r²SCAN+U+rVV10 gives TlCaCo2Cl8 in P-1 a V/N of 25.9 Å3/atom. rigid-ion Morse (force field) predicts that ZnSc₂O₄ in Fd3̄m has a V/N of 11.8 Å3/atom. r²SCAN+rVV10 predicts that Rb₂IBr₃ in P4₂/nmc has a V/N of 41.7 Å3/atom. r²SCAN gives In₂VO₄(AsO₄) in Pmma a V/N of 13.3 Å3/atom. PET-OMat-S (machine-learned potential) gives CdAl₄SbAs₃Se in Pm (biaxially strained by +0.75% in the (100) plane) a V/N of 26.2 Å3/atom. PBE0 gives Ba17Ca9LaO27 in P3m1 a V/N of 18.4 Å3/atom. r²SCAN predicts that NbNi2Al3 in P4/mmm has a V/N of 13.3 Å3/atom. DFT-LDA predicts that Ni₄BP₇ in R3 has a V/N of 12.4 Å3/atom. r²SCAN+SOC predicts that IrRh₆In in P4/mmm has a V/N of 14.5 Å3/atom. r²SCAN predicts that TiNiAu in I4mm has a V/N of 14.4 Å3/atom. r²SCAN predicts that In₂SbAs in Cm has a V/N of 31.8 Å3/atom. r²SCAN predicts that MgNi₃O₇ in P1̄ has a V/N of 10.4 Å3/atom. mBEEF predicts that Sc₂InN₃ in P3̄m1 (P = 4 GPa) has a V/N of 11.7 Å3/atom. HSE predicts that Ga₄GeAs₂Se in I4̄2m has a V/N of 23.5 Å3/atom. r²SCAN gives DyCuPb in F-43m a V/N of 23.5 Å3/atom. r²SCAN gives Al₂C in P6₃/mmc a V/N of 13.1 Å3/atom. r²SCAN+U gives TlCu₂SnF₈ in P1̄ a V/N of 16.0 Å3/atom. r²SCAN gives SrNiS₂O in Cmcm a V/N of 17.1 Å3/atom. PET-OMAD-S (machine-learned potential) gives Ga₆P₅As in Pmm2 a V/N of 20.5 Å3/atom. GGA-PBEsol gives ScAlSi in Cmcm a V/N of 17.0 Å3/atom. r²SCAN predicts that La₂MgPd₃Sb₄ in P4̄m2 has a V/N of 23.7 Å3/atom. r²SCAN+rVV10 predicts that Ca₂LaTaO₆ in R3̄ (biaxially strained by -1.6% in the (0001) plane) has a V/N of 14.1 Å3/atom. r²SCAN predicts that Pt₆ZnGa in P4/mmm has a V/N of 14.8 Å3/atom. r²SCAN predicts that Hf₃Ti₂Ga₃ in P6₃/mcm has a V/N of 18.1 Å3/atom.